First-principles data

Ce$_2$HfO$_5$ [Pnma]; DFT-r2SCAN; ρ$_{calc}$ 7.04 g cm⁻³; energy above the lowest-energy combination of other phases 35 meV/atom; cohesion energy 7.30 eV per atom
Ti3Sn [Cmcm]; revTPSS; volume per atom 17 Å3/atom
RaAl(BO$_3$)F$_2$ [P-62c]; DFT-r2SCAN; m$_e$* (DOS) 0.41 mₑ; effective DOS N$_c$ (T = 300 K) 6.7e+18 per cm³; energy separation to the next conduction band 1.72 eV; effective hole mass 6.3 mₑ; valence band DOS mass 18 mₑ; valence band effective density of states N$_v$ at 300 K 2e+21 per cm³
YAuO$_2$ [P6$_3$/mmc]; DFT-r2SCAN; enthalpy of formation -2.4 eV per atom